First-principles data

1. TlZnVF6 (space group Imma): HSE magnitude of the largest V magnetic moment within atomic spheres 1.53 μ_B
2. ZnMoF5 (space group P2_1/c): HSE magnitude of the largest Mo magnetic moment within atomic spheres 1.71 μ_B
3. CuSe6Br2 (space group P-1): HSE magnitude of the largest Cu magnetic moment within atomic spheres 0.47 μ_B
4. FeNpBr6 (space group P-31m): HSE magnitude of the largest Fe magnetic moment within atomic spheres 3.67 μ_B, magnitude of the largest Np magnetic moment within atomic spheres 3.01 μ_B
5. NiSeO3 (space group Pnma): HSE magnitude of the largest Ni magnetic moment within atomic spheres 1.73 μ_B [observed: ordered moment 2.11 μB (perovskite, for Ni, 2.3 K, neutron powder diffraction)]
6. Cs3Rb2UO6 (space group C2/m): HSE magnitude of the largest O magnetic moment within atomic spheres 0.15 μ_B
7. Na2CaLaF8 (space group Pmmm): HSE magnitude of the largest F magnetic moment within atomic spheres 0.35 μ_B
8. ZnScVO4 (space group C2/m): HSE magnitude of the largest V magnetic moment within atomic spheres 1.52 μ_B
9. La3Mn2Sb3O14 (space group R-3m): HSE magnitude of the largest Mn magnetic moment within atomic spheres 4.29 μ_B
10. Ag3HgF7 (space group Cm): HSE magnitude of the largest Ag magnetic moment within atomic spheres 0.60 μ_B, magnitude of the largest F magnetic moment within atomic spheres 0.14 μ_B
11. RaNi2F6 (space group P-31m): HSE magnitude of the largest Ni magnetic moment within atomic spheres 1.76 μ_B
12. Ca2Cu(AsO4)2·2H2O (space group P2_1/c): HSE magnitude of the largest Cu magnetic moment within atomic spheres 0.78 μ_B
13. Ca3CoMnO6 (space group C2/c): HSE magnitude of the largest Mn magnetic moment within atomic spheres 2.60 μ_B, magnitude of the largest Co magnetic moment within atomic spheres 2.58 μ_B
14. KMnNpCl6 (space group P-31c): HSE magnitude of the largest Mn magnetic moment within atomic spheres 4.50 μ_B, magnitude of the largest Np magnetic moment within atomic spheres 3.69 μ_B
15. LiSrCrF6 (space group P312): HSE magnitude of the largest Cr magnetic moment within atomic spheres 2.43 μ_B
16. Na3Ga3VO8 (space group C2/m): HSE magnitude of the largest V magnetic moment within atomic spheres 0.79 μ_B